{"compound": "CaNiZnAl2", "space_group": "I4mm", "method": "HISS", "unit cell volume (Z = 2) [Å³]": 181.7}
{"compound": "GaAlSb2", "space_group": "P3m1", "method": "PBEsol", "unit cell volume [Å³]": 345.9, "number of formula units Z": 3, "volume per atom [Å³]": 28.83}
{"compound": "Sc2O3", "space_group": "R-3c, #167", "method": "PBE", "unit cell volume (hexagonal axes) [Å³]": 356.9, "number of atoms in the cell": 30, "volume per atom [Å³]": 11.90}
{"compound": "CoRhAl2", "space_group": "Fm-3m, #225", "method": "PBEsol", "unit cell volume (Z = 4) [Å³]": 196.3}
{"compound": "LiCd2AlSe4", "space_group": "I-42m, #121", "method": "N12", "unit cell volume [Å³]": 409.0, "number of formula units Z": 2, "volume per atom [Å³]": 25.57}
{"compound": "La2Ir3CuTl4", "space_group": "P-4m2, #115", "method": "optPBE-vdW", "unit cell volume [Å³]": 237.9, "number of formula units Z": 1}
{"compound": "NaV2O5", "space_group": "Pmmn, #59", "method": "r²SCAN", "unit cell volume [Å³]": 194.2, "number of atoms in the cell": 16}
{"compound": "Cu2HgMnSe4", "space_group": "I-42m, #121", "method": "r²SCAN", "unit cell volume (Z = 2) [Å³]": 369.6}
{"compound": "MnPt2Ni2", "space_group": "C2/m, #12", "method": "r²SCAN", "remark": "not the ground state", "unit cell volume (Z = 2) [Å³]": 133.1}
{"compound": "Pd8Au", "space_group": "I4/mmm", "method": "EAM (force field)", "unit cell volume (Z = 2) [Å³]": 269.4}
{"compound": "C6N4S6", "space_group": "P-1", "method": "r2SCAN+D4", "unit cell volume (Z = 1) [Å³]": 257.6}
{"compound": "Zr3MnO", "space_group": "Pm-3m", "method": "HSE06", "unit cell volume (5 atoms) [Å³]": 88.22}